First-principles data

rhombohedral AgBS2 (R3c, #161) | r2SCAN+SOC | valence spin splitting 49 meV | valence spin splitting coefficient α 0.28 eV Å | conduction spin splitting 2 meV
orthorhombic AgBSe2 (Pna2_1, #33) | r2SCAN+SOC | valence spin splitting 10 meV | valence spin splitting coefficient α 0.21 eV Å | conduction spin splitting 0.00 meV
CeHgBr6 (P-31m) | r2SCAN+SOC | valence spin splitting 0.00 meV | valence spin splitting coefficient α 0.00 eV Å | conduction spin splitting 0.00 meV | conduction spin splitting coefficient α 0.00 eV Å
monoclinic Fr5ReO6 (C2/m, #12) | r2SCAN+SOC | valence spin splitting 0.00 meV | valence spin splitting coefficient α 0.00 eV Å | conduction spin splitting 0.00 meV | conduction spin splitting coefficient α 0.00 eV Å
triclinic RbKGeSe3 (P-1, #2) | r2SCAN+SOC | valence spin splitting 0.00 meV | valence spin splitting coefficient α 0.00 eV Å | conduction spin splitting 0.00 meV | conduction spin splitting coefficient α 0.00 eV Å
Rb2PtCl2F4 (I4/mmm) | r2SCAN+SOC | valence spin splitting 0.00 meV | valence spin splitting coefficient α 0.00 eV Å | conduction spin splitting 0.00 meV | conduction spin splitting coefficient α 0.00 eV Å
Cs2KBiF6 (Fm-3m) | r2SCAN+SOC | valence spin splitting 0.00 meV | valence spin splitting coefficient α 0.00 eV Å | conduction spin splitting 0.00 meV | conduction spin splitting coefficient α 0.00 eV Å
CsReOF6 (P21/c) | r2SCAN+SOC | valence spin splitting 0.00 meV | valence spin splitting coefficient α 0.00 eV Å | conduction spin splitting 0.00 meV | conduction spin splitting coefficient α 0.00 eV Å